Calculations on ordered CdS0.5Se0.25Te0.25 [No. 160] (under uniaxial strain of +1.5% in the [1-100] direction) with r²SCAN yield a frequency of the lowest Γ-point optical mode (negative values denote imaginary frequencies) of 24.17 1/cm.

With HSE12s, we obtain for SrCuSn2Si [I4mm] a frequency of the lowest Γ-point optical mode (negative values denote imaginary frequencies) of 83.33 1/cm.

With r²SCAN, we obtain for Si2CN4 [Aea2] (+2.4% uniaxial strain along [100]) a frequency of the lowest Γ-point optical mode (negative values denote imaginary frequencies) of 102.5 1/cm.

With PET-OMat-S (machine-learned potential), we obtain for BiNiAuAg [No. 156] a frequency of the lowest Γ-point optical mode (negative values denote imaginary frequencies) of 39.39 1/cm.

With r²SCAN, we obtain for YLa3O8 [No. 8] a frequency of the lowest Γ-point optical mode (negative values denote imaginary frequencies) of 104.7 1/cm.

With r2SCAN+rVV10, we obtain for Pt2TaS2Se4 [No. 156] a frequency of the lowest Γ-point optical mode (negative values denote imaginary frequencies) of 18.74 1/cm.

Calculations on Al4Ru2Ti3Sc3 [No. 139] with r²SCAN yield a frequency of the lowest Γ-point optical mode (negative values denote imaginary frequencies) of 126.3 1/cm.

Calculations on Ge6SiC [P3m1] (+1.5% biaxial strain in the (0001) plane, other dimensions held) with PBEsol yield a frequency of the lowest Γ-point optical mode (negative values denote imaginary frequencies) of 51.56 1/cm.

With vdW-DF2, we obtain for Ga4As2BiP [No. 82] a frequency of the lowest Γ-point optical mode (negative values denote imaginary frequencies) of 55.03 1/cm.

With rVV10, we obtain for ScLuTe2BrCl [No. 25] ((001) in-plane biaxial strain of -3%) a frequency of the lowest Γ-point optical mode (negative values denote imaginary frequencies) of 38.57 1/cm.

Calculations on C2H5Cl [No. 14] (at 1 gigapascals) with rVV10 yield a frequency of the lowest Γ-point optical mode (negative values denote imaginary frequencies) of 37.76 1/cm.

With HSE06, we obtain for open-framework silicon (Si24) (under uniaxial strain of -1.6% in the [010] direction) a frequency of the lowest Γ-point optical mode (negative values denote imaginary frequencies) of 60.06 1/cm.

Calculations on ordered Cd0.6Hg0.4Se [No. 119] (under uniaxial strain of +2% in the [100] direction) with PBEsol yield a frequency of the lowest Γ-point optical mode (negative values denote imaginary frequencies) of 21.50 1/cm.

Calculations on RbNaLi2S2 [P4mm] with PET-OMat-S (machine-learned potential) yield a frequency of the lowest Γ-point optical mode (negative values denote imaginary frequencies) of 79.46 1/cm, an average κL at room temperature of 1.643 W/m-K, a lattice thermal conductivity perpendicular to the c axis at room temperature of 2.043 W/m-K, a phonon thermal conductivity along the c-axis at room temperature of 0.842 W/m-K and a directionally averaged lattice thermal conductivity at room temperature without isotope scattering of 1.652 W/m-K.

Calculations on FeLa [No. 166] with PBEsol yield a frequency of the lowest Γ-point optical mode (negative values denote imaginary frequencies) of 37.69 1/cm.

With PBEsol, we obtain for Mo2WRu3Ni6 [C2/m] a frequency of the lowest Γ-point optical mode (negative values denote imaginary frequencies) of 86.80 1/cm.